Computed values

crystal; space group; functional; result
trigonal TaTi2Se4Te2; P3m1; r2SCAN+D3(BJ); cell volume (9 atoms) 220.4 Å³
orthorhombic IrGe; Pnma; revPBE; "unit cell volume (Z = 4) 129.7 Å³; volume per atom 16.21 Å³"
LaYNb2O8; C2; PBE; unit cell volume (Z = 2) 324.2 Å³
mixed-valence perovskite CsAuBr3; -; PET-OMat-S (machine-learned potential); "volume of the conventional unit cell 749.0 Å³; number of atoms in the cell 20; volume per atom 37.45 Å³"
orthorhombic ordered Ga0.5Al0.5As; Pmc2_1; GFN1-xTB (tight binding); "cell volume V 182.3 Å³; number of atoms in the cell 8; volume per atom 22.79 Å³"
monoclinic Zr5Rh2; C2/c; r2SCAN; "unit cell volume 597.2 Å³; number of formula units Z 4"
orthorhombic Y2ScTe; Amm2; r2SCAN+rVV10; "volume of the unit cell 218.8 Å³; number of atoms in the cell 8"
beta-BeO; -; Tersoff (force field); "cell volume (Z = 4) 63.47 Å³; volume per atom 7.934 Å³"